DFT results

Q: What does LAK give for FeCoB2 (Pmn21)?
A: The magnetic moment is 2.77 μB/formula unit.

Q: What does r²SCAN give for SrCaSi3 (Cmcm)?
A: The magnetic moment is 0.00 μB/formula unit.

Q: What does r²SCAN give for Sc7Si2Te2 (Imm2)?
A: The magnetic moment is 0.00 μB/formula unit.

Task: estimate the r2SCAN+rVV10 result for NaCaIn2Se4 (I-4m2).
Answer: magnetic moment 0.00 μB/formula unit